SrPt2ZnAl (space group I-4m2), neutral Al vacancy (V_Al), aluminum-rich environment | r2SCAN | unrelaxed defect formation energy: 2.54 eV | change in total magnetic moment: 0.0 μB
Cs2PdPt2S4 (space group Fmmm) | r²SCAN+rVV10 | E_f: -0.9 eV/atom
TaZnAl (space group Amm2) | r2SCAN | Ta 5d partial density of states at the Fermi level per eV per Ta atom: 0.40 | Zn 3d partial density of states at the Fermi level per eV per Zn atom: 0.009 | Al 3p partial density of states at the Fermi level per eV per Al atom: 0.075
Ba3NbP3O (space group Pnma) | r²SCAN+rVV10 | compression modulus: 46 GPa
Ba(BF4)F (space group Amm2) | r2SCAN | electron m* (∥ a): 0.54 m0 | electron m* (∥ b): 0.60 m0 | m_e* along c: 0.61 m0
CaNiGa4 (space group Pmma) | PBEsol | electronic DOS in a window of about ±0.4 eV centered on the Fermi energy: 0.331 states/eV per atom | Hill-averaged shear modulus G_H: 40.17 GPa | VRH-averaged elastic modulus E: 101.8 GPa | Poisson's ratio (Voigt–Reuss–Hill average): 0.267 | longitudinal wave speed c_L in a polycrystal: 4.521 km/s | transverse sound velocity v_t of the polycrystalline aggregate: 2.550 km/s
ZnBeTe2 (space group Pmc21) | r²SCAN+rVV10 and r²SCAN | position of the strongest Raman peak: 144 cm^-1 | area percentage of the strongest Raman peak: 34 | absolute Raman scattering efficiency of the strongest line: 410 ×10⁻⁹ per cm per sr | sum of the scattering efficiencies of all Raman lines: 1200 ×10⁻⁹ per cm per sr | mean ε_∞: 7.28
TiNbMo (space group Fmm2) | r2SCAN | V/N: 17 Å³ per atom
WNb2S6 (space group P-6m2), at 1.5 GPa | mTASK | electronic DOS in a window of about ±0.2 eV centered on the Fermi energy: 0.527 states/eV per atom
ordered Ba0.25Sr0.25Ca0.5Se (space group P2/m) | r²SCAN+rVV10 | mean phonon frequency ⟨ω⟩ for Ba atoms: 98 cm^-1 | mean phonon frequency ⟨ω⟩ for Sr atoms: 113 cm^-1 | mean phonon frequency ⟨ω⟩ for Ca atoms: 167 cm^-1 | mean phonon frequency ⟨ω⟩ for Se atoms: 123 cm^-1
ordered Ba0.5Sr1.5Zn (space group P4mm) | BEEF-vdW | electronic DOS in a window of about ±0.2 eV centered on the Fermi energy: 0.903 states/eV per atom
In6GaBi4 (space group P-6m2) | r²SCAN+rVV10 | mean Bader basin volume V_Bader of In: 26.7 Å³ | mean Bader basin volume V_Bader of Ga: 22.7 Å³ | mean Bader basin volume V_Bader of Bi: 33.8 Å³
interface between Mo (110) and TiO2 (101) (anatase type) | r²SCAN+rVV10 (remark: this method failed a lab check: a work of adhesion's change between two substrates) | work of separation W_sep: 1.83 J m⁻² | interfacial work of adhesion (bounded above by 2γ of the metal): 1.83 J m⁻² | contact angle (CA): 117 °
Lu2Ni2In, (100) film, about 7 Å thick, with Sc for the outermost Lu | PBEsol | electronic DOS in a window of about ±0.2 eV centered on the Fermi energy: 0.728 states/eV per atom
Fe11Ge5 (space group Pm-3m), neutral Fe on the Ge site (Fe_Ge) (site 2 of 3), periodic cell with 32 atoms | r²SCAN-L | electronic DOS in a window of about ±0.4 eV centered on the Fermi energy: 0.948 states/eV per atom | spin polarisation of the electronic states near the Fermi level: -42.55 % | total spin moment per cell: 47.69 μB | maximum site-projected spin moment: 2.781 μB
TiSi2O6 (space group C2/c), Cl substituting for O (Cl_O), 8f site at (0.14, 0.24, 0.22) | r²SCAN with HSE06 band edges (remark: further charges may be stable) | luminescence band width at 300 K for capture of a hole by the defect with charge 0: 0.69 eV